Calculated properties

When CoCu3Al4 [P4/mmm] is calculated with PBEsol+DMFT, the Sommerfeld coefficient γ is 8.592 mJ/(mol K²). In the lab, NbSi2 (P6422) shows a Sommerfeld coefficient of 3.45 mJ/(mol K²) (low-temperature specific heat) and a plasma energy of 2.3 eV (optical). When C40 niobium disilicide [P6422] is calculated with r²SCAN, the superconducting gap Δ is 0.034 meV, the London penetration depth λ_L is 66 nm, the superconducting coherence length is 2100 nm, the renormalized Sommerfeld coefficient γ_0(1 + λ_ep) is 3.1 mJ/(K² mol of formula units), the D(E_F) including both spins is 0.33 per eV per atom and the plasma frequency is 3.5 eV. We ran r²SCAN on orthorhombic Ca2Pd2Au [Immm] and found that its energy above the convex hull is 7 meV/atom, its cohesive energy of the solid is 3.92 eV atom⁻¹, its D(E_F) is 0.30 per eV per atom, its unenhanced Sommerfeld coefficient γ is 3.50 mJ/(mol K²), its mass density is 7.55 g/cc and its formation enthalpy with spin-orbit coupling is -0.762 eV atom⁻¹. When monoclinic La6Ce3N10 [C2/m] is calculated with r²SCAN, harmonic, the ratio of upper to lower edge energy of the lowest-energy phonon gap with the r2SCAN meta-GGA (taken as 1 if gapless) is 1.03, the r2SCAN ZPE is 41.3 meV/atom and the vib. entropy (298 K, r2SCAN) is 560 J/(mol K). When RhPd9Pt2 [P4/mmm] is calculated with r²SCAN, the energy above the convex hull is 27 meV/atom, the cohesive energy of the solid is 4.47 eV atom⁻¹, the D(E_F) is 1.40 per eV per atom, the unenhanced Sommerfeld coefficient γ is 39.7 mJ/(mol K²), the mass density is 13.45 g/cc and the formation enthalpy with spin-orbit coupling is 0.005 eV atom⁻¹. We ran r²SCAN on tetragonal SrCuF4 [I4/mcm] and found that its C_V at 50 K is 29.4 J/(mol K), its C_V at 100 K is 69.6 J/(mol K), its C_V at 200 K is 113.4 J/(mol K), its C_V at 298 K is 130.2 J/(mol K), its C_V at 600 K is 144.0 J/(mol K) and its C_V at 1000 K is 147.6 J/(mol K).